Simulation summary

| Crystal | Symmetry | Theory | Result |
|---|---|---|---|
| CaF$_{15}$Sb$_{3}$ | P2$_{1}$2$_{1}$2$_{1}$, no. 19 | r2SCAN | mean Bader charge (Ca) 1.75 e; mean Bader charge (Sb) 3.04 e; mean Bader charge (F) -0.72 e |
| Au$_{2}$Ca$_{8}$Pd$_{3}$ | Cmmm, no. 65 | r2SCAN | mean Bader charge (Ca) 1.29 e; mean Bader charge (Pd) -1.92 e; mean Bader charge (Au) -2.27 e |
| Sc2MgZr5 | Amm2 | r2SCAN | mean Bader charge (Sc) 1.12 e; mean Bader charge (Mg) 1.31 e; mean Bader charge (Zr) -0.71 e |
| AgP$_{2}$S$_{6}$Sc | P$\bar{3}$1c, no. 163 | r2SCAN+rVV10 | mean Bader charge (Ag) 0.46 e; mean Bader charge (Sc) 1.86 e; mean Bader charge (P) 1.32 e; mean Bader charge (S) -0.83 e |
| Ba$_{2}$O$_{13}$Zr$_{6}$ | C2/m, no. 12 | r2SCAN | mean Bader charge (Ba) 1.64 e; mean Bader charge (Zr) 2.45 e; mean Bader charge (O) -1.38 e |
| C$_{8}$H$_{3}$F$_{2}$NO | P2$_{1}$2$_{1}$2$_{1}$, no. 19 | r2SCAN+rVV10 | mean Bader charge (C) 0.41 e; mean Bader charge (H) 0.15 e; mean Bader charge (O) -1.16 e; mean Bader charge (N) -1.23 e; mean Bader charge (F) -0.68 e |
| Cu$_{3}$SrZn$_{2}$ | Cmcm, no. 63 | r2SCAN | mean Bader charge (Sr) 1.37 e; mean Bader charge (Cu) -0.41 e; mean Bader charge (Zn) -0.07 e |
| NH$_{4}$Ni(HCO$_{2}$)Cl$_{2}$ | C2/c, no. 15 | r2SCAN+U+rVV10 | mean Bader charge (N) -1.18 e; mean Bader charge (H) 0.42 e; mean Bader charge (Ni) 1.26 e; mean Bader charge (C) 1.69 e; mean Bader charge (O) -1.27 e; mean Bader charge (Cl) -0.67 e |
| CCo$_{2}$Nd$_{2}$Si | Immm, no. 71 | r2SCAN | mean Bader charge (Nd) 1.50 e; mean Bader charge (Co) -0.52 e; mean Bader charge (Si) -0.50 e; mean Bader charge (C) -1.46 e |
| K2SrTiO4 | Pmn21 | r2SCAN | mean Bader charge (K) 0.83 e; mean Bader charge (Sr) 1.59 e; mean Bader charge (Ti) 2.18 e; mean Bader charge (O) -1.36 e |
| Ru$_{2}$ScSi$_{2}$ | Pbcm, no. 57 | r2SCAN | mean Bader charge (Sc) 1.61 e; mean Bader charge (Ru) -1.00 e; mean Bader charge (Si) 0.19 e |